[r2SCAN] LaY2Ni (P4/mmm): density of states at the Fermi level = 1.11 per eV per atom